Computed values

C6FeFr2MnN6 (Fm-3m, no. 225) | r2SCAN shifted to the HSE06 gap | n_∞ 1.78 | optical dielectric constant 3.17 | refractive index at 589 nm 1.81 | Abbe number V_d 35 | energy at which direct absorption first reaches 1 per micrometre 5.33 eV | calculated offset of the absorption onset above the band gap 0.42 eV
CsNpS5Sc (Cmcm, no. 63) | r2SCAN+rVV10 shifted to the HSE06 gap | n_∞ 2.40 | optical dielectric constant 5.77 | refractive index at 589 nm 2.69 | long-wavelength birefringence 0.161 | birefringence Δn at 589 nm 0.398 | energy at which direct absorption first reaches 1 per micrometre 2.01 eV
C13H7F4N (P21, no. 4) | r2SCAN+rVV10 shifted to the HSE06 gap | n_∞ 1.84 | optical dielectric constant 3.38 | refractive index at 589 nm 1.94 | long-wavelength birefringence 0.572 | birefringence Δn at 589 nm 0.730 | Abbe number V_d 9.7
Cu2S4TaTl (Ama2, no. 40) | r2SCAN shifted to the HSE06 gap | n_∞ 2.49 | optical dielectric constant 6.22 | refractive index at 589 nm 2.68 | long-wavelength birefringence 0.110 | birefringence Δn at 589 nm 0.126 | Abbe number V_d 9.1
BeO6Si2Zn (Ibam, no. 72) | r2SCAN shifted to the HSE06 gap | n_∞ 1.56 | optical dielectric constant 2.45 | refractive index at 589 nm 1.58 | long-wavelength birefringence 0.042 | birefringence Δn at 589 nm 0.044 | Abbe number V_d 76
F8FeLiNa4 (Cmmm, no. 65) | r2SCAN+U shifted to the HSE06 gap | n_∞ 1.36 | optical dielectric constant 1.85 | refractive index at 589 nm 1.37 | long-wavelength birefringence 0.017 | birefringence Δn at 589 nm 0.018 | Abbe number V_d 60
Br6Na2NpRb (R3, no. 146) | r2SCAN+rVV10 shifted to the HSE06 gap | n_∞ 1.69 | optical dielectric constant 2.85 | refractive index at 589 nm 1.71 | long-wavelength birefringence 0.015 | birefringence Δn at 589 nm 0.019 | Abbe number V_d 38
Ba3Mn2V4O14F2 (C2/m) | r2SCAN+U shifted to the HSE06 gap | n_∞ 1.97 | optical dielectric constant 3.88 | refractive index at 589 nm 2.03 | long-wavelength birefringence 0.096 | birefringence Δn at 589 nm 0.121 | Abbe number V_d 23
CaCl6InPu (P-31c, no. 163) | r2SCAN+rVV10 shifted to the HSE06 gap | n_∞ 1.73 | optical dielectric constant 3.00 | refractive index at 589 nm 1.76 | long-wavelength birefringence 0.026 | birefringence Δn at 589 nm 0.028 | Abbe number V_d 34
bixbyite O3Yb2 | r2SCAN shifted to the HSE06 gap | n_∞ 1.87 | optical dielectric constant 3.48 | refractive index at 589 nm 1.89 | Abbe number V_d 45 | energy at which direct absorption first reaches 1 per micrometre 4.64 eV | calculated offset of the absorption onset above the band gap 0.03 eV; vs measured: refractive index 1.9468 (cubic, at 589 nm); O3Yb2 (Ia-3): electronic permittivity 3.62 (optical region, evaporated thin film)
(CH3NH3)2AgRuCl6 (P-1, no. 2) | r2SCAN+rVV10 shifted to the HSE06 gap | n_∞ 1.85 | optical dielectric constant 3.41 | refractive index at 589 nm 1.94 | long-wavelength birefringence 0.095 | birefringence Δn at 589 nm 0.112 | energy at which direct absorption first reaches 1 per micrometre 2.17 eV
CoF4FrO2Ta (C2, no. 5) | r2SCAN+U shifted to the HSE06 gap | n_∞ 1.70 | optical dielectric constant 2.88 | refractive index at 589 nm 1.72 | long-wavelength birefringence 0.096 | birefringence Δn at 589 nm 0.109 | Abbe number V_d 42
ErH2K3O10Si3 (Pnma, no. 62) | r2SCAN shifted to the HSE06 gap | n_∞ 1.58 | optical dielectric constant 2.49 | refractive index at 589 nm 1.59 | long-wavelength birefringence 0.019 | birefringence Δn at 589 nm 0.019 | Abbe number V_d 71
GaKO6Se2 (Pnma, no. 62) | r2SCAN shifted to the HSE06 gap | n_∞ 1.81 | optical dielectric constant 3.27 | refractive index at 589 nm 1.84 | long-wavelength birefringence 0.092 | birefringence Δn at 589 nm 0.099 | Abbe number V_d 38
O3W (P21/c, no. 14) | r2SCAN shifted to the HSE06 gap | n_∞ 2.29 | optical dielectric constant 5.22 | refractive index at 589 nm 2.39 | long-wavelength birefringence 0.148 | birefringence Δn at 589 nm 0.188 | Abbe number V_d 16; vs measured: O3W (phase not stated): refractive index 2.2 (film, at 500 nm, effective index, CVD at 400 C on Si(111), as-deposited, ellipsometry), electronic permittivity 5 (298 K, evaporated film)
HoNa3Nd2Se6 (C2/m, no. 12) | r2SCAN+rVV10 shifted to the HSE06 gap | n_∞ 2.39 | optical dielectric constant 5.69 | refractive index at 589 nm 2.56 | long-wavelength birefringence 0.138 | birefringence Δn at 589 nm 0.188 | energy at which direct absorption first reaches 1 per micrometre 3.36 eV